DFT results

Hf$_3$Pt (Pm-3n) was studied in PBEsol, where its unit-cell volume equals 151.3 Å³, its number of atoms in the cell equals 8 and its volume per atom equals 18.91 Å³.
AgBiSnS3 (Pmc21) was studied in r2SCAN, where its unit cell volume (24 atoms) equals 655.0 Å³.
Within r2SCAN, SrCu$_2$Cd(CN)$_6$ (P1) is found to have a unit cell volume (16 atoms) of 330.2 Å³.
CeFe2Si2 (No. 139) was studied in LDA+U, where its volume of the conventional unit cell equals 145.3 Å³ and its number of formula units Z equals 2.
CsAuPaS$_3$ (Cmcm) was studied in r²SCAN+rVV10, where its unit cell volume equals 660.0 Å³ and its number of formula units Z equals 4.
Within r²SCAN+rVV10, YSbSe$_4$ (Pc) is found to have a unit-cell volume (12 atoms) of 314.6 Å³.
Within HSE06, SrS3 (P-421m) is found to have a unit cell volume of 180.0 Å³ and a number of atoms in the cell of 8.
MoCrAs4 (P2) was studied in PBEsol, where its unit-cell volume (6 atoms) equals 105.0 Å³.
Zr2AuGa (Cmmm) was studied in MS-PBEl, where its cell volume V equals 152.3 Å³, its number of formula units Z equals 2 and its volume per atom equals 19.03 Å³.
PbSnS$_2$ (R-3m) was studied in HSEsol, where its cell volume (hexagonal axes, Z = 3) equals 295.8 Å³.
CsLiSeO$_4$ (F-43m) was studied in PBEsol, where its cell volume equals 540.3 Å³ and its number of formula units Z equals 4.
Within PBE, C49 TiSi$_2$ is found to have a cell volume V of 172.2 Å³ and a number of formula units Z of 4.
Within PET-MAD-S 1.6+D3(BJ) (machine-learned potential), ZrSSe (P3m1) is found to have a volume of the conventional unit cell (Z = 1) of 72.24 Å³.
Y$_2$IrGe$_6$ (Cmce) was studied in r2SCAN, where its unit-cell volume (72 atoms) equals 1424 Å³.
Within r2SCAN, ZrMo5 (Cmmm) is found to have a unit cell volume (Z = 2) of 197.4 Å³.
Ba$_2$Pb$_4$HfO$_8$ (I4/mmm) was studied in SevenNet-l3i5 (machine-learned potential), where its cell volume (Z = 2) equals 588.2 Å³.